We ran DFT (r2SCAN) on Ca4PtGa3 [Pmm2, No. 25] and found that its electrons per atom (filled shells, Pt 5d) is 9.3, its band centre from the Fermi level (filled shells, Pt 5d) is -3.32 eV, its electrons per atom (filled shells, Ga 4s) is 1.4, its band centre from the Fermi level (filled shells, Ga 4s) is -6.10 eV, its electrons per atom (filled shells, Ga 4p) is 2.9 and its band centre from the Fermi level (filled shells, Ga 4p) is -1.82 eV.
When L12-ordered Fe3Pt is calculated with DFT (r2SCAN), the electrons per atom (filled shells, Fe 3d) is 6.6, the band centre from the Fermi level (filled shells, Fe 3d) is -3.00 eV, the electrons per atom (filled shells, Pt 5d) is 9.1 and the band centre from the Fermi level (filled shells, Pt 5d) is -4.03 eV.
When Y3Pd2Zn [P4/mmm, No. 123] is calculated with DFT (r2SCAN), the electrons per atom (filled shells, Y 4d) is 2.2, the band centre from the Fermi level (filled shells, Y 4d) is -2.16 eV, the electrons per atom (filled shells, Pd 4d) is 9.3, the band centre from the Fermi level (filled shells, Pd 4d) is -3.40 eV, the electrons per atom (filled shells, Zn 3d) is 9.9 and the band centre from the Fermi level (filled shells, Zn 3d) is -7.32 eV.
When ZnMnIn4Se8 [P-4] is calculated with r2SCAN+rVV10, the electrons per atom (filled shells, Zn 3d) is 10, the band centre from the valence band top (filled shells, Zn 3d) is -6.40 eV, the electrons per atom (filled shells, Mn 3d) is 5.3, the band centre from the valence band top (filled shells, Mn 3d) is -2.51 eV, the electrons per atom (filled shells, In 5s) is 1.0 and the band centre from the valence band top (filled shells, In 5s) is -5.96 eV.
When TbRh2Si2 [I4/mmm, No. 139] is calculated with DFT (r2SCAN), the electrons per atom (filled shells, Tb 5d) is 2.2, the band centre from the Fermi level (filled shells, Tb 5d) is -2.97 eV, the electrons per atom (filled shells, Rh 4d) is 8.4, the band centre from the Fermi level (filled shells, Rh 4d) is -3.46 eV, the electrons per atom (filled shells, Si 3p) is 2.8 and the band centre from the Fermi level (filled shells, Si 3p) is -4.01 eV.
We ran r2SCAN+rVV10 on ordered RbCuSe0.5S0.5 [Amm2, No. 38] and found that its electrons per atom (filled shells, Rb 4p) is 6.0, its band centre from the valence band top (filled shells, Rb 4p) is -11.33 eV, its electrons per atom (filled shells, Cu 3d) is 9.7, its band centre from the valence band top (filled shells, Cu 3d) is -2.20 eV, its electrons per atom (filled shells, Se 4p) is 5.1 and its band centre from the valence band top (filled shells, Se 4p) is -2.51 eV.
When Y4C [P-3m1, No. 164] is calculated with DFT (r2SCAN), the electrons per atom (filled shells, Y 4d) is 1.9, the band centre from the Fermi level (filled shells, Y 4d) is -1.29 eV, the electrons per atom (filled shells, C 2p) is 3.4 and the band centre from the Fermi level (filled shells, C 2p) is -2.04 eV.
We ran r2SCAN+rVV10 on Pr(NH2SO3)3·2H2O [P-1] and found that its electrons per atom (filled shells, S 3p) is 1.3, its band centre from the valence band top (filled shells, S 3p) is -6.23 eV, its electrons per atom (filled shells, O 2p) is 4.9 and its band centre from the valence band top (filled shells, O 2p) is -2.75 eV.
When Fe2(TeO3)Cl2 [P21/m] is calculated with r2SCAN+U+rVV10, the electrons per atom (filled shells, Fe 3d) is 6.2, the band centre from the valence band top (filled shells, Fe 3d) is -3.35 eV, the electrons per atom (filled shells, O 2p) is 5.1, the band centre from the valence band top (filled shells, O 2p) is -4.01 eV, the electrons per atom (filled shells, Te 5s) is 1.4 and the band centre from the valence band top (filled shells, Te 5s) is -9.12 eV.
We ran DFT (r2SCAN) on La3Zn2Ge [P-3m1, No. 164] and found that its electrons per atom (filled shells, Ge 4s) is 1.4, its band centre from the Fermi level (filled shells, Ge 4s) is -7.99 eV, its electrons per atom (filled shells, Ge 4p) is 2.9 and its band centre from the Fermi level (filled shells, Ge 4p) is -1.74 eV.
When Cs2Rb2RuO4 [C2/m] is calculated with DFT (r2SCAN), the electrons per atom (filled shells, Cs 5p) is 5.9, the band centre from the valence band top (filled shells, Cs 5p) is -8.72 eV, the electrons per atom (filled shells, Rb 4p) is 5.9, the band centre from the valence band top (filled shells, Rb 4p) is -11.45 eV, the electrons per atom (filled shells, Ru 4d) is 6.0 and the band centre from the valence band top (filled shells, Ru 4d) is -3.15 eV.
We ran DFT (r2SCAN) on FeRhPtZn [F-43m] and found that its electrons per atom (filled shells, Zn 3d) is 10 and its band centre from the Fermi level (filled shells, Zn 3d) is -7.62 eV.
When Zr2MnIr4Si3 [P-4m2, No. 115] is calculated with DFT (r2SCAN), the electrons per atom (filled shells, Si 3p) is 2.9 and the band centre from the Fermi level (filled shells, Si 3p) is -4.48 eV.
When Sc4NiPd2Ag [R-3m] is calculated with DFT (r2SCAN), the electrons per atom (filled shells, Ag 4d) is 9.7 and the band centre from the Fermi level (filled shells, Ag 4d) is -5.65 eV.
When BaAuAl6 [P4/mmm, No. 123] is calculated with DFT (r2SCAN), the electrons per atom (filled shells, Ba 5p) is 5.9, the band centre from the Fermi level (filled shells, Ba 5p) is -13.49 eV, the electrons per atom (filled shells, Au 5d) is 9.5, the band centre from the Fermi level (filled shells, Au 5d) is -6.29 eV, the electrons per atom (filled shells, Al 3p) is 2.3 and the band centre from the Fermi level (filled shells, Al 3p) is -3.25 eV.
We ran r2SCAN+rVV10 on Sr3NAt3 [C2/m, No. 12] and found that its electrons per atom (filled shells, N 2p) is 4.9, its band centre from the valence band top (filled shells, N 2p) is -0.17 eV, its electrons per atom (filled shells, At 6p) is 5.7 and its band centre from the valence band top (filled shells, At 6p) is -2.79 eV.